Calculated properties

niobium oxide trifluoride in Cmcm, No. 63, Nbᵢ; r²SCAN+rVV10 with HSE06 band edges (remark: further charges may be stable); zero-phonon line energy E_ZPL for capture of a hole by the defect with charge +4 3.10 eV; Franck–Condon relaxation energy on hole trapping by the +4 charge state 1.30 eV; average phonon energy for hole capture in charge state +4 66 meV; lower bound on the HR factor for hole capture at charge +4 19.7; photoluminescence peak energy for radiative recombination of a valence-band hole with the defect in charge state +4 1.80 eV
Ga₃N₄Sc in Cm, No. 8, C_{N}, site 2a at 0.31 0 0.3; HSE06; no-phonon line energy for electron trapping by the defect in charge state 0 2.33 eV; Franck–Condon shift for electron capture at charge 0 0.64 eV; average phonon energy for electron capture in charge state 0 58 meV; lower bound on the HR factor for electron capture at charge 0 11.0; classical barrier for nonradiative electron capture in the 0 charge state 1.11 eV; PL band maximum ħω_max for radiative capture of a CBM electron in charge state 0 1.69 eV
Al₂BaO₁₄P₄ in P-1, No. 2, Cl_{O}, site 2i at 0.07 0.68 0.26; r²SCAN with HSE06 band edges; no-phonon line energy for electron trapping by the defect in charge state 0 3.90 eV; Franck–Condon shift for electron capture at charge 0 2.29 eV; average phonon energy for electron capture in charge state 0 61 meV; classical barrier for nonradiative electron capture in the 0 charge state 0.28 eV; PL band maximum ħω_max for radiative capture of a CBM electron in charge state 0 1.60 eV; emission FWHM at room temperature for electron capture in charge state 0 0.97 eV
pre-perovskite lead(II) titanate in I4/m, No. 87, Bi_{Pb}; r²SCAN with HSE06 band edges (remark: further charges may be stable); zero-phonon line energy E_ZPL for capture of a hole by the defect with charge 0 3.34 eV; Franck–Condon relaxation energy on hole trapping by the 0 charge state 0.70 eV; average phonon energy for hole capture in charge state 0 75 meV; lower bound on the HR factor for hole capture at charge 0 9.4; classical activation energy for non-radiative capture of a hole by the defect with charge 0 2.47 eV; photoluminescence peak energy for radiative recombination of a valence-band hole with the defect in charge state 0 2.63 eV
As₂GaIn in I-42d, No. 122, Ni_{Ga}; r²SCAN+rVV10 with HSE06 band edges; no-phonon line energy for electron trapping by the defect in charge state 0 0.43 eV; Franck–Condon shift for electron capture at charge 0 0.16 eV; average phonon energy for electron capture in charge state 0 19 meV; lower bound on the HR factor for electron capture at charge 0 8.4; classical barrier for nonradiative electron capture in the 0 charge state 0.12 eV; PL band maximum ħω_max for radiative capture of a CBM electron in charge state 0 0.28 eV
Al₆F₂₁NaRb₂ in C2, No. 5, Al_{Na}; r²SCAN with HSE06 band edges (remark: further charges may be stable; By its imaginary polar vibration the perfect crystal would distort at 0 K, and these numbers are for the undistorted form); zero-phonon line energy E_ZPL for capture of a hole by the defect with charge 0 7.22 eV; Franck–Condon relaxation energy on hole trapping by the 0 charge state 2.35 eV; average phonon energy for hole capture in charge state 0 49 meV; lower bound on the HR factor for hole capture at charge 0 48.4; classical activation energy for non-radiative capture of a hole by the defect with charge 0 2.53 eV; photoluminescence peak energy for radiative recombination of a valence-band hole with the defect in charge state 0 4.87 eV
BiO₄Y in P2/c, No. 13, Oᵢ; r²SCAN with HSE06 band edges; zero-phonon line energy E_ZPL for capture of a hole by the defect with charge 0 1.12 eV; Franck–Condon relaxation energy on hole trapping by the 0 charge state 0.56 eV; classical activation energy for non-radiative capture of a hole by the defect with charge 0 0.14 eV; photoluminescence peak energy for radiative recombination of a valence-band hole with the defect in charge state 0 0.56 eV
Er2MgSe4 in Fd-3m, interstitial Se; r²SCAN+rVV10 with HSE06 band edges; no-phonon line energy for electron trapping by the defect in charge state +1 1.76 eV; Franck–Condon shift for electron capture at charge +1 0.38 eV; average phonon energy for electron capture in charge state +1 20 meV; lower bound on the HR factor for electron capture at charge +1 18.9; classical barrier for nonradiative electron capture in the +1 charge state 1.24 eV; PL band maximum ħω_max for radiative capture of a CBM electron in charge state +1 1.38 eV